Simulation summary

## Hg$_2$KCl$_5$ in Immm, orthorhombic
r2SCAN meta-GGA results
remark: doubtful
avg. NN distance r$_{NN}$: 2.721 angstrom
lattice parameter along the a axis: 4.387 angstrom
lattice parameter c: 13.29 angstrom

## CuAu$_4$Si in Cmmm, orthorhombic, in the unit cell of Au$_4$CuGa
r2SCAN meta-GGA results
avg. NN distance r$_{NN}$: 2.679 angstrom
average Si-site bond length (12 nearest neighbors): 2.766 angstrom

## Cu$_3$AsTe$_2$Se$_2$ in C2, monoclinic, +3% uniaxial deformation along [001], cell otherwise fixed
r2SCAN meta-GGA results
avg. NN distance r$_{NN}$: 2.460 angstrom
min. As–1NN distance: 2.522 angstrom
first-shell As bond distance (max.): 2.692 angstrom

## Ag$_2$Pd$_3$Pt, film with its surfaces parallel to the (001) planes, roughly 8 angstroms thick, using the ordered phase's crystallographic axes, outermost silver atoms replaced by cadmium
DFT (PBEsol) results
avg. NN distance r$_{NN}$: 2.708 angstrom
distance between the outermost atomic planes: 7.027 angstrom
nearest-neighbor distance between a substituted site and the rest of the film: 2.736 angstrom

## Hf2PtS4Te2 in P3m1, on the lattice of Hf2ZrS4Te2
r2SCAN+D3(BJ) results
avg. NN distance r$_{NN}$: 2.575 angstrom
average Pt-site bond length (3 nearest neighbors): 2.474 angstrom

## LiO$_3$ in Imm2, orthorhombic, (010) surface plane, thickness t = 5.0 Å
r2SCAN meta-GGA results
avg. NN distance r$_{NN}$: 1.473 angstrom
distance between the top and bottom atomic planes of the slab: 4.538 angstrom
minimum interatomic distance: 1.298 angstrom

## AlNi in P3m1, trigonal, (11-20) surface plane, thickness t = 8.2 Å
DFT (PBEsol) results
avg. NN distance r$_{NN}$: 2.359 angstrom
distance between the top and bottom atomic planes of the slab: 7.241 angstrom
minimum interatomic distance: 2.294 angstrom

## Co3Pt2NiSi3 in P3m1, (11-20) surface, 3.8 Å film
DFT (PBEsol) results
avg. NN distance r$_{NN}$: 2.274 angstrom
distance between the top and bottom atomic planes of the slab: 2.520 angstrom
minimum interatomic distance: 2.211 angstrom

## Al$_2$PtMo$_5$ in P-4m2, tetragonal, in the unit cell of Mo$_5$CuAl$_2$
r2SCAN meta-GGA results
avg. NN distance r$_{NN}$: 2.520 angstrom
average Pt-site bond length (14 nearest neighbors): 2.863 angstrom

## Ge$_5$Si$_4$C$_3$ in Pm, monoclinic, sheared by +5.4% between the [001] and [010] axes
r2SCAN meta-GGA results
avg. NN distance r$_{NN}$: 1.987 angstrom
min. C–1NN distance: 1.586 angstrom
first-shell C bond distance (max.): 2.123 angstrom

## Co$_2$LaGeSb in P4/nmm, tetragonal, in the unit cell of LaAg$_2$GeSb
r2SCAN meta-GGA results
avg. NN distance r$_{NN}$: 2.824 angstrom
Co-site bond distance averaged over the first neighbor shell: 2.702 angstrom

## Sn$_6$Rh$_4$Ba in I-42m, tetragonal, (001) surface plane, thickness t = 4.8 Å
r2SCAN meta-GGA results
avg. NN distance r$_{NN}$: 2.697 angstrom
distance between the top and bottom atomic planes of the slab: 4.066 angstrom
minimum interatomic distance: 2.629 angstrom